{"compound": "Ta3HfC4", "space_group": "I4/mmm", "method": "GGA-PBEsol", "second-order elastic constant C33 [GPa]": 715.9, "second-order elastic constant C44 [GPa]": 183.8, "VRH Poisson's ratio": 0.219, "isotropic aggregate VP [km/s]": 6.589, "transverse sound velocity vt of the polycrystalline aggregate [km/s]": 3.954, "Debye temperature ΘD from the average sound velocity [K]": 581.9}
{"compound": "ordered ZnS₀.₅Se₀.₅", "space_group": "P4̄m2", "system": "-2% biaxial strain in the (001) plane", "method": "GGA-PBEsol", "second-order elastic constant C33 [GPa]": 110.8, "second-order elastic constant C44 [GPa]": 42.55, "E_strained − E_unstrained [meV/atom]": 5.237, "mean in-plane stress σ∥ (positive = tensile) [GPa]": -1.898, "VRH Poisson's ratio": 0.324, "isotropic aggregate VP [km/s]": 4.910}
{"compound": "O3-NaRhO₂", "method": "DFT-LDA", "second-order elastic constant C33 [GPa]": 175.1, "second-order elastic constant C44 [GPa]": 64.54, "VRH Poisson's ratio": 0.274, "isotropic aggregate VP [km/s]": 6.205, "transverse sound velocity vt of the polycrystalline aggregate [km/s]": 3.461, "Debye temperature ΘD from the average sound velocity [K]": 527.2}
{"compound": "Cd1 H2 O2", "space_group": "P3̄m1", "system": "-2.4% biaxial strain in the (0001) plane", "method": "PBE+D3(BJ)", "second-order elastic constant C33 [GPa]": 61.69, "second-order elastic constant C44 [GPa]": 17.41, "E_strained − E_unstrained [meV/atom]": 5.441, "mean in-plane stress σ∥ (positive = tensile) [GPa]": -3.584, "VRH Poisson's ratio": 0.312}